Calculated properties

Within r2SCAN meta-GGA, InP₃O₉ [Cc, no. 9] is found to have a highest polar longitudinal frequency of 1330 cm-1.

Within r2SCAN meta-GGA, post-perovskite Al₂O₃ is found to have a highest polar longitudinal frequency of 918 cm-1.

Within r2SCAN meta-GGA, α-SnF₂ [C2/c, no. 15] is found to have a highest polar longitudinal frequency of 509 cm-1.

La2ZnPtO6 [P21/c] was studied in r2SCAN meta-GGA, where its highest polar longitudinal frequency equals 639 cm-1.

TaCl₄ [C2/m, no. 12] was studied in r2SCAN and r2SCAN+rVV10, where its highest polar longitudinal frequency equals 409 cm-1.

Zn2PN3 [Cmc21] was studied in r2SCAN meta-GGA, where its highest polar longitudinal frequency equals 1095 cm-1.

Within r2SCAN meta-GGA, Cu₂BaSe₂ [I4/mmm, no. 139] is found to have a highest polar longitudinal frequency of 166 cm-1.

Within r2SCAN and r2SCAN+rVV10, WS₂ [P6̄m2, no. 187] is found to have a highest polar longitudinal frequency of 439 cm-1.

Ni₂Sr₃O₆ [R3̄c, no. 167] was studied in r2SCAN+U and HSE06, where its highest polar longitudinal frequency equals 623 cm-1.

Th2N2Te [I4/mmm] was studied in r2SCAN meta-GGA, where its highest polar longitudinal frequency equals 612 cm-1.

Within r2SCAN+rVV10 and HSE06, GdOBr [P4/nmm, no. 129] is found to have a highest polar longitudinal frequency of 576 cm-1.

Within r2SCAN meta-GGA, VAlCa₂O₆ [C2/m, no. 12] is found to have a highest polar longitudinal frequency of 805 cm-1.

Within r2SCAN meta-GGA, LaF₃ [P6₃cm, no. 185] (remark: has imaginary modes) is found to have a highest polar longitudinal frequency of 453 cm-1.

VO₂ [P1, no. 1] was studied in r2SCAN+U and HSE06, where its highest polar longitudinal frequency equals 859 cm-1.

Within r2SCAN meta-GGA, BaTe2O6 [Cmcm] is found to have a highest polar longitudinal frequency of 800 cm-1.

Within r2SCAN and r2SCAN+rVV10, NdKS₂ [R3̄m, no. 166] is found to have a highest polar longitudinal frequency of 296 cm-1.